{"compound": "trigonal MgZnS2", "space_group": "P3m1, No. 156", "system": "temperature: 300", "method": "Boltzmann equation in PET-MAD, on a structure that the potential relaxed and DFT didn't", "wave-like tunneling fraction of κ_L at 300 K from the Boltzmann transport equation with a machine learning potential [%]": 0.36, "MLIP-BTE ratio of four-phonon to total scattering for heat-conducting modes at T = 300 K [%]": 9.9, "MFP below which phonons contribute 50% of κ_lat at 300 K (ML potential, BTE) [nm]": 125.6, "lattice thermal conductivity κ_a at 300 K (Boltzmann transport, ML potential) [W/m·K]": 19.01, "κ_L along b at 300 K (BTE, MLIP) [W/m·K]": 19.01, "c-axis phonon thermal conductivity κ_ph at T = 300 K (Boltzmann transport equation, MLFF) [W/m·K]": 15.73}
{"compound": "hexagonal LaSbSiO6", "space_group": "P-6c2, No. 188", "system": "temperature: 300", "method": "Boltzmann equation in PET-MAD, on a structure that the potential relaxed and DFT didn't", "wave-like tunneling fraction of κ_L at 300 K from the Boltzmann transport equation with a machine learning potential [%]": 2.61, "MLIP-BTE ratio of four-phonon to total scattering for heat-conducting modes at T = 300 K [%]": 2.8, "MFP below which phonons contribute 50% of κ_lat at 300 K (ML potential, BTE) [nm]": 40.8, "lattice thermal conductivity κ_a at 300 K (Boltzmann transport, ML potential) [W/m·K]": 11.43, "κ_L along b at 300 K (BTE, MLIP) [W/m·K]": 11.43, "c-axis phonon thermal conductivity κ_ph at T = 300 K (Boltzmann transport equation, MLFF) [W/m·K]": 10.90}
{"compound": "tetragonal Cd2TeSe", "space_group": "I-42d, No. 122", "system": "temperature: 300", "method": "Boltzmann equation in PET-MAD, on a structure that the potential relaxed and DFT didn't", "wave-like tunneling fraction of κ_L at 300 K from the Boltzmann transport equation with a machine learning potential [%]": 3.00, "MLIP-BTE ratio of four-phonon to total scattering for heat-conducting modes at T = 300 K [%]": 26.0, "MFP below which phonons contribute 50% of κ_lat at 300 K (ML potential, BTE) [nm]": 202.1, "lattice thermal conductivity κ_a at 300 K (Boltzmann transport, ML potential) [W/m·K]": 4.41, "κ_L along b at 300 K (BTE, MLIP) [W/m·K]": 4.41, "c-axis phonon thermal conductivity κ_ph at T = 300 K (Boltzmann transport equation, MLFF) [W/m·K]": 4.28}